DFT results

CoNi2Zr8 [I4/mmm, tetragonal] by DFT (r2SCAN) => principal EFG component Vzz at the Co site -0.54 ×10²¹ V/m², EFG asymmetry parameter η at the Co site 0.83, Co quadrupolar coupling constant CQ (absolute value) 5.48 MHz, highest nuclear quadrupole resonance frequency of cobalt 1.09 MHz, principal EFG component Vzz at the Ni site -1.81 ×10²¹ V/m², EFG asymmetry parameter η at the Ni site 0.01
BaSr4H10 [R-3m] by DFT (r2SCAN) => principal EFG component Vzz at the Ba site -1.77 ×10²¹ V/m², EFG asymmetry parameter η at the Ba site 0.00, Ba quadrupolar coupling constant CQ (absolute value) 10.1 MHz, highest nuclear quadrupole resonance frequency of barium 5.04 MHz
GaGeAsS [P3m1] by r2SCAN+rVV10 => principal EFG component Vzz at the Ga site -6.64 ×10²¹ V/m², EFG asymmetry parameter η at the Ga site 0.00, Ga quadrupolar coupling constant CQ (absolute value) 27.5 MHz, highest nuclear quadrupole resonance frequency of gallium 13.7 MHz, principal EFG component Vzz at the Ge site -3.83 ×10²¹ V/m², EFG asymmetry parameter η at the Ge site 0.00
Cl12Li4Mn3Tl [P1, triclinic] by r2SCAN+U+rVV10 => principal EFG component Vzz at the Tl site -10.7 ×10²¹ V/m², EFG asymmetry parameter η at the Tl site 0.10
TlSbH2F8 [C2/m] by r2SCAN+rVV10 => principal EFG component Vzz at the Tl site -6.91 ×10²¹ V/m², EFG asymmetry parameter η at the Tl site 0.99, principal EFG component Vzz at the Sb site -2.88 ×10²¹ V/m², EFG asymmetry parameter η at the Sb site 0.28, Sb quadrupolar coupling constant CQ (absolute value) 37.8 MHz, highest nuclear quadrupole resonance frequency of antimony 11.2 MHz
Pt12InSb3 [Fmm2] by DFT (r2SCAN) => principal EFG component Vzz at the In site -1.54 ×10²¹ V/m², EFG asymmetry parameter η at the In site 0.81, In quadrupolar coupling constant CQ (absolute value) 28.7 MHz, highest nuclear quadrupole resonance frequency of indium 4.51 MHz
C6H13O3P [P21/m, monoclinic] by r2SCAN+rVV10 => principal EFG component Vzz at the P site -4.99 ×10²¹ V/m², EFG asymmetry parameter η at the P site 0.16
V2WRu9 [R3m] by DFT (r2SCAN) => principal EFG component Vzz at the W site -2.44 ×10²¹ V/m², EFG asymmetry parameter η at the W site 0.00
Ge3Mg5Sr [Cmcm, orthorhombic] by DFT (r2SCAN) => principal EFG component Vzz at the Sr site 4.38 ×10²¹ V/m², EFG asymmetry parameter η at the Sr site 0.32, Sr quadrupolar coupling constant CQ (absolute value) 32.3 MHz, highest nuclear quadrupole resonance frequency of strontium 5.34 MHz
Sc2BiTe [R3m] by r2SCAN+rVV10 => principal EFG component Vzz at the Bi site 5.78 ×10²¹ V/m², EFG asymmetry parameter η at the Bi site 0.00, Bi quadrupolar coupling constant CQ (absolute value) 59.0 MHz, highest nuclear quadrupole resonance frequency of bismuth 9.83 MHz, principal EFG component Vzz at the Te site 0.76 ×10²¹ V/m², EFG asymmetry parameter η at the Te site 0.00
K2O7Tl4 [P-31m, trigonal] by DFT (r2SCAN) => principal EFG component Vzz at the K site -2.73 ×10²¹ V/m², EFG asymmetry parameter η at the K site 0.00, K quadrupolar coupling constant CQ (absolute value) 3.99 MHz, highest nuclear quadrupole resonance frequency of potassium 1.99 MHz
Cu6HfZr [R-3, rhombohedral] by DFT (r2SCAN) => principal EFG component Vzz at the Hf site 17.4 ×10²¹ V/m², EFG asymmetry parameter η at the Hf site 0.00, Hf quadrupolar coupling constant CQ (absolute value) 1419 MHz, highest nuclear quadrupole resonance frequency of hafnium 304 MHz, principal EFG component Vzz at the Zr site 6.38 ×10²¹ V/m², EFG asymmetry parameter η at the Zr site 0.00
Br5CdRbSr [C2/c, monoclinic] by r2SCAN+rVV10 => principal EFG component Vzz at the Rb site 3.84 ×10²¹ V/m², EFG asymmetry parameter η at the Rb site 0.15, Rb quadrupolar coupling constant CQ (absolute value) 12.4 MHz, highest nuclear quadrupole resonance frequency of rubidium 6.22 MHz, principal EFG component Vzz at the Sr site -5.54 ×10²¹ V/m², EFG asymmetry parameter η at the Sr site 0.05
Ba2GaPd6Si [C2/m, monoclinic] by DFT (r2SCAN) => principal EFG component Vzz at the Ba site -3.11 ×10²¹ V/m², EFG asymmetry parameter η at the Ba site 0.72, Ba quadrupolar coupling constant CQ (absolute value) 17.7 MHz, highest nuclear quadrupole resonance frequency of barium 9.60 MHz, principal EFG component Vzz at the Ga site -13.8 ×10²¹ V/m², EFG asymmetry parameter η at the Ga site 0.27
cubic perovskite BaGeO3 [Pm-3m, cubic] by DFT (r2SCAN) => principal EFG component Vzz at the Ba site 0.00 ×10²¹ V/m², principal EFG component Vzz at the Ge site 0.00 ×10²¹ V/m², principal EFG component Vzz at the O site 15.2 ×10²¹ V/m², EFG asymmetry parameter η at the O site 0.00, O quadrupolar coupling constant CQ (absolute value) 9.38 MHz, highest nuclear quadrupole resonance frequency of oxygen 2.81 MHz
La4Bi4O3S8F [I-42m] by r2SCAN+rVV10 => principal EFG component Vzz at the La site 11.1 ×10²¹ V/m², EFG asymmetry parameter η at the La site 0.49, La quadrupolar coupling constant CQ (absolute value) 55.2 MHz, highest nuclear quadrupole resonance frequency of lanthanum 11.5 MHz, principal EFG component Vzz at the Bi site -20.2 ×10²¹ V/m², EFG asymmetry parameter η at the Bi site 0.00
EuGa2O12Se4 [P2/m, monoclinic] by DFT (r2SCAN) => principal EFG component Vzz at the Eu site 5.48 ×10²¹ V/m², EFG asymmetry parameter η at the Eu site 0.99, Eu quadrupolar coupling constant CQ (absolute value) 120 MHz, highest nuclear quadrupole resonance frequency of europium 31.7 MHz
Cu3O12Ti4 [Im-3, cubic] by DFT (r2SCAN) => principal EFG component Vzz at the Cu site -14.0 ×10²¹ V/m², EFG asymmetry parameter η at the Cu site 0.01, Cu quadrupolar coupling constant CQ (absolute value) 74.4 MHz, highest nuclear quadrupole resonance frequency of copper 37.2 MHz, principal EFG component Vzz at the Ti site 0.90 ×10²¹ V/m², EFG asymmetry parameter η at the Ti site 0.00
In4Mo [Im-3m, cubic] by DFT (r2SCAN) => principal EFG component Vzz at the Mo site 0.00 ×10²¹ V/m², principal EFG component Vzz at the In site -34.1 ×10²¹ V/m², EFG asymmetry parameter η at the In site 0.00, In quadrupolar coupling constant CQ (absolute value) 636 MHz, highest nuclear quadrupole resonance frequency of indium 106 MHz
TaNb2Mn8Al [P3m1] by DFT (r2SCAN) => principal EFG component Vzz at the Ta site -7.36 ×10²¹ V/m², EFG asymmetry parameter η at the Ta site 0.91, Ta quadrupolar coupling constant CQ (absolute value) 565 MHz, highest nuclear quadrupole resonance frequency of tantalum 110 MHz, principal EFG component Vzz at the Al site 0.88 ×10²¹ V/m², EFG asymmetry parameter η at the Al site 0.94
MnO8P2Sn [P21/m, monoclinic] by r2SCAN+U => principal EFG component Vzz at the Mn site -6.62 ×10²¹ V/m², EFG asymmetry parameter η at the Mn site 0.54, Mn quadrupolar coupling constant CQ (absolute value) 52.9 MHz, highest nuclear quadrupole resonance frequency of manganese 15.1 MHz, principal EFG component Vzz at the Sn site 8.68 ×10²¹ V/m², EFG asymmetry parameter η at the Sn site 0.77
Al6Ba2GaPd [R-3m, rhombohedral] by DFT (r2SCAN) => principal EFG component Vzz at the Ba site -9.40 ×10²¹ V/m², EFG asymmetry parameter η at the Ba site 0.02, Ba quadrupolar coupling constant CQ (absolute value) 53.6 MHz, highest nuclear quadrupole resonance frequency of barium 26.8 MHz, principal EFG component Vzz at the Pd site -0.32 ×10²¹ V/m², EFG asymmetry parameter η at the Pd site 0.19
C10H4Cl6N2 [C2/c, monoclinic] by r2SCAN+rVV10 => principal EFG component Vzz at the N site -9.28 ×10²¹ V/m², EFG asymmetry parameter η at the N site 0.17, N quadrupolar coupling constant CQ (absolute value) 4.59 MHz, highest nuclear quadrupole resonance frequency of nitrogen 3.64 MHz
Ag3Cl6I2Tc [C2/m, monoclinic] by r2SCAN+rVV10 => principal EFG component Vzz at the Tc site -1.45 ×10²¹ V/m², EFG asymmetry parameter η at the Tc site 0.00, Tc quadrupolar coupling constant CQ (absolute value) 4.53 MHz, highest nuclear quadrupole resonance frequency of technetium 0.755 MHz, principal EFG component Vzz at the I site -37.8 ×10²¹ V/m², EFG asymmetry parameter η at the I site 0.58